Computed values

DFT-HSE06 gives CaRhSi3 (I4mm) a calculated VBM–CBM gap of 0.0 eV.

DFT-r2SCAN gives Ca2Pb2Te3S (I4/mmm) a direction-averaged hole mass m$_{h}$ (harmonic mean) of 0.152 m0, a polycrystalline shear modulus in the Voigt-Reuss-Hill approximation of 25.60 GPa, a Young's modulus (Voigt–Reuss–Hill average) of 64.39 GPa, a Poisson's ratio (Voigt–Reuss–Hill average) of 0.258, a longitudinal wave velocity of the polycrystalline aggregate of 3.640 km s⁻¹ and a polycrystalline shear wave velocity of 2.080 km s⁻¹.

SevenNet-0 (machine-learned potential) gives Al$_{4}$Rh$_{4}$Ir$_{4}$CdSc$_{3}$ (P-43m) a compression modulus of 179 GPa.

DFT-r2SCAN predicts that BaPd2Sn2 (C2/m) has an imaginary part of the interband dielectric function at 3 eV of 7.0 and an imaginary part of the interband dielectric function at 5 eV of 6.9.

DFT-HSE06 gives a lead substitutional on bismuth (Pb$_{Bi}$) in Bi$_{2}$Si$_{3}$O$_{9}$ (P6$_{3}$/m) an E(1+/0) - E$_{VBM}$ of 0.69 eV, an E$_{CBM}$ - E(1+/0) of 4.40 eV, an E(0/1-) - E$_{VBM}$ of 1.05 eV and an E$_{CBM}$ - E(0/1-) of 4.04 eV.

r2SCAN+rVV10 gives OsC$_{4}$O$_{4}$Cl$_{2}$ (C2/c) a nearest-neighbour C–O distance of 1.13 Å, a nearest-neighbour Os–C distance of 1.90 Å and a nearest-neighbour Os–Cl distance of 2.44 Å.

DFT-r2SCAN predicts that a GaTa gate on HfO$_{2}$ (remark: a learned potential made the glass) has a work function of the metal surface exposed by separating the interface of 4.37 eV and a work per unit area to separate the interface without relaxation of 1.28 J m-2.

r2SCAN+U predicts that CeMnO(AsO4) (C2/c) has a calculated direct gap E$_{g}$^dir of 0.73 eV.

DFT-r2SCAN gives Au$_{2}$MgSc$_{2}$ (P4/mbm) a real part of the dielectric constant at a wavelength of 633 nm of -5.3 and an optical dielectric constant (imaginary part, 633 nm) of 16.

DFT-r2SCAN predicts that K$_{3}$PuO$_{4}$(OH)$_{2}$·2H$_{2}$O (P2$_{1}$/c) has a calculated direct gap E$_{g}$^dir of 2.09 eV and a calculated E$_{g}$^SOC of 1.67 eV.

r2SCAN+rVV10 predicts that BiCuIn4Se8 (R3m) has an imaginary part of the interband dielectric function at 3 eV of 8.8 and an imaginary part of the interband dielectric function at 5 eV of 9.4.

r2SCAN+rVV10 gives non-crystalline Sn$_{0.59}$In$_{0.27}$Ga$_{0.14}$O$_{x}$ (remark: a learned potential made the glass) a harmonic heat capacity at 100 K of 0.160 J g⁻¹ K⁻¹, a harmonic heat capacity at 150 K of 0.239 J g⁻¹ K⁻¹, a harmonic heat capacity at 200 K of 0.300 J g⁻¹ K⁻¹, a harmonic heat capacity at 250 K of 0.346 J g⁻¹ K⁻¹, a harmonic heat capacity at 300 K of 0.380 J g⁻¹ K⁻¹ and a harmonic heat capacity at 400 K of 0.423 J g⁻¹ K⁻¹.